With r2SCAN+rVV10, we obtain for Sr2ZnSb2 (space group #72) a pressure coefficient of the band gap dE_g/dP of -38.0 meV/GPa, a calculated change in band gap per unit volumetric strain of 1.57 eV, a calculated logarithmic volume derivative of the minimum direct bandgap of 1.28 eV and a hydrostatic bulk modulus of 41.4 GPa. With r2SCAN+rVV10, we obtain for CaMg5(CO3)(PO4)3(OH) (space group #2) a pressure coefficient of the band gap dE_g/dP of 66.5 meV/GPa, a calculated change in band gap per unit volumetric strain of -6.25 eV, a calculated logarithmic volume derivative of the minimum direct bandgap of -6.03 eV and a hydrostatic bulk modulus of 94.0 GPa. With r2SCAN, we obtain for AgGaGeS4 (space group #82) a pressure coefficient of the band gap dE_g/dP of 55.4 meV/GPa, a calculated change in band gap per unit volumetric strain of -2.21 eV and a hydrostatic bulk modulus of 39.8 GPa. Calculations on ZnAl2Se2S2 (space group Pm) with r2SCAN yield a pressure coefficient of the band gap dE_g/dP of 124 meV/GPa, a calculated change in band gap per unit volumetric strain of -5.35 eV, a calculated logarithmic volume derivative of the minimum direct bandgap of -5.31 eV and a hydrostatic bulk modulus of 43.3 GPa. With r2SCAN, we obtain for Ba5(PO4)3F (space group #176) a pressure coefficient of the band gap dE_g/dP of 75.9 meV/GPa, a calculated change in band gap per unit volumetric strain of -5.35 eV, a calculated logarithmic volume derivative of the minimum direct bandgap of -5.52 eV and a hydrostatic bulk modulus of 70.5 GPa. Calculations on C9H10AgNO2 (space group #4) with r2SCAN+rVV10 yield a pressure coefficient of the band gap dE_g/dP of -94.0 meV/GPa, a calculated change in band gap per unit volumetric strain of 1.44 eV, a calculated logarithmic volume derivative of the minimum direct bandgap of 1.81 eV and a hydrostatic bulk modulus of 15.3 GPa. Calculations on Ag2InAlSe4 (space group #82) with r2SCAN+rVV10 yield a pressure coefficient of the band gap dE_g/dP of 39.2 meV/GPa, a calculated change in band gap per unit volumetric strain of -2.26 eV, a calculated logarithmic volume derivative of the minimum direct bandgap of -2.26 eV and a hydrostatic bulk modulus of 57.6 GPa. Calculations on ZnIn2TiO6 (space group #146) with r2SCAN yield a pressure coefficient of the band gap dE_g/dP of 15.0 meV/GPa, a calculated change in band gap per unit volumetric strain of -1.74 eV and a hydrostatic bulk modulus of 116 GPa. With r2SCAN+rVV10, we obtain for C12H28O4P2PtS4 (space group #2) a pressure coefficient of the band gap dE_g/dP of 138 meV/GPa, a calculated change in band gap per unit volumetric strain of -1.26 eV, a calculated logarithmic volume derivative of the minimum direct bandgap of -0.80 eV and a hydrostatic bulk modulus of 9.1 GPa. Calculations on Cu2CdGeTe2S2 (space group Fmm2) with r2SCAN yield a pressure coefficient of the band gap dE_g/dP of 41.0 meV/GPa, a calculated change in band gap per unit volumetric strain of -2.49 eV, a calculated logarithmic volume derivative of the minimum direct bandgap of -2.49 eV and a hydrostatic bulk modulus of 60.6 GPa. Calculations on C14H14O2 (space group #2) with r2SCAN+rVV10 yield a pressure coefficient of the band gap dE_g/dP of -182 meV/GPa, a calculated change in band gap per unit volumetric strain of 2.13 eV, a calculated logarithmic volume derivative of the minimum direct bandgap of 2.13 eV and a hydrostatic bulk modulus of 11.7 GPa. With r2SCAN+U, we obtain for MgNb2V2O8 (space group #5) a pressure coefficient of the band gap dE_g/dP of 5.4 meV/GPa, a calculated change in band gap per unit volumetric strain of -0.43 eV, a calculated logarithmic volume derivative of the minimum direct bandgap of -0.39 eV, a logarithmic derivative of the magnetic moment with respect to volume of 0.18 and a hydrostatic bulk modulus of 79.9 GPa. With r2SCAN+rVV10, we obtain for Sr2CaS3 (space group #164) a pressure coefficient of the band gap dE_g/dP of -37.8 meV/GPa, a calculated change in band gap per unit volumetric strain of 2.16 eV, a calculated logarithmic volume derivative of the minimum direct bandgap of 1.87 eV and a hydrostatic bulk modulus of 57.0 GPa. Calculations on C9H10HoNO9 (space group #2) with r2SCAN+rVV10 (remark: 4f levels left out) yield a pressure coefficient of the band gap dE_g/dP of -85.7 meV/GPa, a calculated change in band gap per unit volumetric strain of 1.53 eV, a calculated logarithmic volume derivative of the minimum direct bandgap of 1.26 eV and a hydrostatic bulk modulus of 17.9 GPa. With r2SCAN, we obtain for Ca2YTaN4 (space group #10) a pressure coefficient of the band gap dE_g/dP of -9.3 meV/GPa, a calculated change in band gap per unit volumetric strain of 1.56 eV, a calculated logarithmic volume derivative of the minimum direct bandgap of 1.56 eV and a hydrostatic bulk modulus of 168 GPa. With r2SCAN, we obtain for metanatrolite (Na2Al2Si3O10) (space group #5) a pressure coefficient of the band gap dE_g/dP of 82.2 meV/GPa, a calculated change in band gap per unit volumetric strain of -3.57 eV, a calculated logarithmic volume derivative of the minimum direct bandgap of -3.57 eV and a hydrostatic bulk modulus of 43.4 GPa.